* NaBSiS4 (I-4): rSCAN computed VBM–CBM gap 3.9 eV
* Ni2OS5Sr2 (#38): HSE06 computed VBM–CBM gap 0.0 eV
* Cs2Np2S5 (#64): HSE06 computed VBM–CBM gap 0.8 eV
* BrClHNa (#8), biaxially strained by +0.75% in the (100) plane: r2SCAN+D3(BJ) computed VBM–CBM gap 5.3 eV
* Al2AuCuO4 (#187), constrained to the AuCuGa2O4 lattice: PBEsol computed VBM–CBM gap 1.0 eV
* Al31LuP16Sb16 (#5): HSEsol computed VBM–CBM gap 1.7 eV
* ordered Ga0.4Al0.6P (#8), uniaxial strain ε = -1.5% along [100]: HSE06 computed VBM–CBM gap 2.1 eV
* Sr6LiMgIn4 (C2/m): r2SCAN computed VBM–CBM gap 0.0 eV
* Se4Ta2Te2V (#156): HSE06 computed VBM–CBM gap 0.0 eV
* AlLaZn (#44): LDA (VWN) computed VBM–CBM gap 0.0 eV
* CCuInY2 (#123): HSE12s computed VBM–CBM gap 0.0 eV
* ordered Cd0.5Hg0.5Te (#156), superlattice, 2/2 stacking: HSE06 computed VBM–CBM gap 0.6 eV
* Mg3MnTe4 (#164): r2SCAN+rVV10 computed VBM–CBM gap 1.2 eV
* CaGeZn (#63): HSE06 computed VBM–CBM gap 0.0 eV
* C18H17BrOTi (P-1): HSE06 computed VBM–CBM gap 3.4 eV
* CF4 (#15), 8 GPa: HSE06+D3 computed VBM–CBM gap 13.0 eV